| formula | symmetry | theory | remark | result |
|---|---|---|---|---|
| monoclinic sodium gallium arsenide NaGaAs | C2/m, #12 | r2SCAN | - | volume of the conventional unit cell 276.8 Å³; number of atoms in the cell 12 |
| claudetite As2O3 | P21/c | r2SCAN | - | unit cell volume 342.8 Å³; number of formula units Z 4 |
| monoclinic cobalt manganese sulfide CoMnS3 | P2_1/m, #11 | PET-OMat-S (machine-learned potential) | - | conventional cell volume (10 atoms) 155.4 Å³ |
| triclinic CoTa2F12·2H2O | P-1, #2 | r²SCAN+U+rVV10 | - | cell volume (Z = 1) 257.2 Å³ |
| monoclinic CsK3SeS5 | Cm, #8 | PBEsol | - | cell volume 559.6 Å³; number of formula units Z 2 |
| CoAlGe | P4/nmm | HSE06 | - | conventional cell volume (Z = 2) 84.96 Å³ |
| tetragonal Sr-Au-Zn-Ga compound SrAuZnGa2 | I-4m2, #119 | GAM | - | cell volume V 227.2 Å³; number of atoms in the cell 10; volume per atom 22.72 Å³ |
| Ag2ZrF8 | I422 | r2SCAN | - | cell volume V 318.1 Å³; number of atoms in the cell 22 |
| trigonal bismuth aluminum telluride BiAlTe | P3m1, #156 | r²SCAN+D4 | - | cell volume (Z = 2) 208.3 Å³ |
| cubic Ni-Pd-Cu compound NiPdCu2 | Fm-3m, #225 | r2SCAN | - | unit cell volume 194.6 Å³; number of atoms in the cell 16 |
| monoclinic lithium mercury beryllium fluoride Li2HgBeF6 | C2, #5 | r2SCAN | - | cell volume V 267.2 Å³; number of atoms in the cell 20 |
| rhombohedral rubidium lanthanum oxide RbLaO2 | R-3m, #166 | PBEsol | - | volume of the conventional unit cell (hexagonal axes, 12 atoms) 231.5 Å³ |
| trigonal lithium yttrium cadmium telluride Li2Y2CdTe5 | P3m1, #156 | r²SCAN+rVV10 | - | unit cell volume 297.0 Å³; number of atoms in the cell 10 |
| trigonal barium niobium tin oxide Ba3Nb2SnO9 | P-3m1, #164 | r2SCAN | - | unit cell volume (15 atoms) 209.4 Å³ |
| orthorhombic Pt-Cu-Zn compound Pt2CuZn8 | Immm, #71 | r2SCAN | - | unit-cell volume (Z = 2) 316.4 Å³; volume per atom 14.38 Å³ |
| monoclinic Cu2ZnSnS2Se2 | C2, #5 | r2SCAN | - | unit cell volume 342.2 Å³; number of formula units Z 2 |
| tetragonal Na-Hg compound Na2Hg | I4/mcm, #140 | PBE | - | conventional cell volume (12 atoms) 364.2 Å³ |
| Mg3HgZnS5 | R3m | r2SCAN | - | volume of the conventional unit cell (hexagonal axes) 679.0 Å³; number of formula units Z 3 |
| Zr2VMn | R-3m | r2SCAN | doubtful | conventional cell volume (hexagonal axes) 230.6 Å³; number of atoms in the cell 12 |
| tetragonal Mg-Mn-Rh-Sn compound MgMnRhSn | I-4m2, #119 | r2SCAN | - | unit-cell volume (8 atoms) 132.8 Å³ |
| orthorhombic lutetium niobium germanide LuNbGe4 | Amm2, #38 | PBEsol | doubtful: it relaxed to a cell whose proportions differ from the given one's by over 8% | unit cell volume 211.3 Å³; number of atoms in the cell 12 |
| triclinic NaNi17CuIn36Sn5 | P1, #1 | PBEsol | - | cell volume 1147 Å³; number of atoms in the cell 60 |
| Hg2Mg3S3Te2 | R3m | PBEsol | - | unit cell volume (hexagonal axes) 819.3 Å³; number of atoms in the cell 30; volume per atom 27.31 Å³ |
| cubic potassium sodium samarium chloride K2NaSmCl6 | Fm-3m, #225 | r2SCAN | - | volume of the unit cell 1215 Å³; number of atoms in the cell 40; volume per atom 30.38 Å³ |
| NbWTe4 | P2/m | rVV10 | - | volume of the unit cell 164.5 Å³; number of atoms in the cell 6; volume per atom 27.41 Å³ |
| Ti2NbCN2 | I4mm | PET-OMat-S (machine-learned potential) | - | unit-cell volume (Z = 2) 124.3 Å³ |
| GeSi3 | Pmn21 | PET-OMAD-S (machine-learned potential) | - | conventional cell volume 164.8 Å³; number of formula units Z 2; volume per atom 20.60 Å³ |
| tetragonal potassium magnesium cadmium fluoride K2MgCdF6 | P4/mmm, #123 | r2SCAN | - | unit cell volume 147.0 Å³; number of formula units Z 1; volume per atom 14.70 Å³ |
| SbP2Se3Cl3 | P31m | r²SCAN+rVV10 | - | volume of the conventional unit cell (Z = 1) 268.8 Å³; volume per atom 29.87 Å³ |
| hexagonal Hf4SiC3 | P6_3/mmc, #194 | PBEsol | - | unit cell volume 221.3 Å³; number of atoms in the cell 16 |
| WNb3Se8 | P-6m2 | r²SCAN+D3(BJ) | - | unit-cell volume 260.9 Å³; number of atoms in the cell 12; volume per atom 21.74 Å³ |
| trigonal calcium indium germanide CaIn3Ge4 | P-3m1, #164 | r2SCAN | - | volume of the conventional unit cell (Z = 10) 2008 Å³ |